- MgZr4Rh [P4/mmm]: DFT-r2SCAN ε<sub>2</sub> at 0.5 eV excluding the intraband (Drude) term 55, ε<sub>2</sub> at 0.75 eV excluding the intraband (Drude) term 50, ε<sub>2</sub> at 1 eV excluding the intraband (Drude) term 45, ε<sub>2</sub> at 1.25 eV excluding the intraband (Drude) term 36, ε<sub>2</sub> at 1.5 eV excluding the intraband (Drude) term 27, ε<sub>2</sub> at 2 eV excluding the intraband (Drude) term 26
- YbRh(CO3)2 [P-1]: DFT-HSE06 calculated energy gap for one spin direction 3.42 eV
- MnRaF<sub>4</sub> [Cmc2<sub>1</sub>]: r²SCAN+U average on-site plus induced spin moment μ<sub>s</sub> per Mn 5 Bohr magnetons
- Ti<sub>3</sub>TeCl<sub>7</sub> [P3m1]: r²SCAN+U+rVV10 abs(m<sub>spin</sub>) on Ti (SOC) 0.86 Bohr magnetons, net μ<sub>spin</sub> (SOC) 3.00 μB per formula unit
- AlPt<sub>4</sub>Eu<sub>2</sub>Si<sub>3</sub> [P-4m2]: DFT-r2SCAN calculated band gap with SOC 0.00 eV
- SnTeI6 [C2/m], 119Sn Mössbauer spectrum: r²SCAN+rVV10 isomer shift (IS) at the Sn site relative to CaSnO<sub>3</sub> or SnO<sub>2</sub> 2.65 mm/s, nuclear quadrupole splitting of Sn 1.30 mm/s, EFG V<sub>zz</sub> (Sn) -15.6 ×10²¹ V/m², EFG asymmetry parameter η at the Sn site 0.07
- CuPd<sub>2</sub>Hf<sub>3</sub> [P4/mmm]: DFT-r2SCAN unscreened free-carrier plasma energy ħω_p 4.53 eV, unscreened plasma energy (minimum over polarisation directions) 3.75 eV, lowest plasmon energy ħω_pl 12.23 eV, −ε<sub>1</sub>/ε<sub>2</sub> at 633 nm 0.89, total solar absorptance of an opaque surface 35 %, daylight transmittance of a 10 nm film 43 %
- CuCo2Fe3(PO4)6 [R3]: r²SCAN+U net magnetic moment μ 0.08 μB per atom
- C<sub>7</sub>H<sub>9</sub>CuNO<sub>7</sub>P<sub>2</sub> [P-1]: r²SCAN+rVV10 density of states effective mass for electrons 25 mₑ, electron effective density of states (Nc) at 300 K 3.1e+21 per cm³, ΔE to next CB (same spin) 1.07 eV, hole effective mass 18 mₑ, hole DOS mass m<sub>dh</sub> 8.3 mₑ, valence band effective density of states N<sub>v</sub> at 300 K 6e+20 per cm³
- hexagonal Ni<sub>3</sub>N (10-11)/tetragonal RbN<sub>3</sub> (112): r²SCAN+rVV10 with HSE06 band edges (remark: this method failed a lab check: a barrier's change between two metals on one substrate) electron barrier height 2.86 eV, hole barrier height 2.70 eV
- huntite-type GdAl<sub>3</sub>B<sub>4</sub>O<sub>12</sub>: DFT-r2SCAN net magnetic moment μ 0.35 μB per atom
- ZnRh<sub>2</sub>Mg<sub>3</sub> [Cmmm]: DFT-r2SCAN ε<sub>2</sub> at 3 eV excluding the intraband (Drude) term 8.5, ε<sub>2</sub> at 5 eV excluding the intraband (Drude) term 3.6
- monolayer WS<sub>2</sub> stacked on monolayer HgI<sub>2</sub>: HSE06 with r²SCAN's spin-orbit shift calculated bandgap of HgI<sub>2</sub> 2.560 eV, calculated bandgap of WS<sub>2</sub> 2.044 eV
- PuLiNaCl<sub>6</sub> [P-31c]: r²SCAN+rVV10 shifted to the HSE06 gap refractive index in the long-wavelength limit 1.78, high-frequency dielectric constant ε<sub>∞</sub> 3.17, index of refraction n for 589 nm light 1.82, static electronic birefringence 0.057, 589 nm birefringence 0.072, Abbe number 20
- Ga<sub>3</sub>Zr<sub>5</sub> [P6<sub>3</sub>/mcm]: DFT-r2SCAN G-modulus 72.3 GPa, Young's modulus of elasticity 179 GPa, Poisson ratio 0.24, crystallographic density D<sub>x</sub> 6.76 g/cm3, bulk modulus −V(∂P/∂V) 112 GPa, A<sub>U</sub> 0.04
- V<sub>2</sub>PdS<sub>2</sub>Se<sub>4</sub> [C2/m], Vac<sub>V</sub><sup>0</sup>, 27-atom cell, from the pure elements: r²SCAN+rVV10 formation enthalpy 4.66 eV